Simulation summary

[derived from diffusion Monte Carlo on cohesion (with LDA's fixed nodes) and from the RPA on formation and cohesion (on r2SCAN's orbitals)] B₃PS₂ (R3m, no. 160): RPA underestimation of the cohesive energy = 0.29 eV per atom